DFT results

Compound & Symmetry & Functional & Result \\
\hline
NaAgSe & P4/nmm, #129 & revPBE & volume of the unit cell 141.5 Å³; number of atoms in the cell 6 \\
V2AlC MAX phase & P63/mmc & PET-OMAD-S (machine-learned potential) & unit cell volume (Z = 2) 93.36 Å³ \\